First-principles data

Compound	Symmetry	Method	Hull distance [meV per atom]	Atomization energy per atom [eV per atom]	N(EF) [per eV per atom]	Bare Sommerfeld coefficient [mJ/(mol K²)]	Crystal density [g/cm3]	Formation enthalpy with spin-orbit coupling [eV per atom]
Ta5Co	C2/m	r2SCAN	60	7.45	0.68	9.60	15.81	-0.038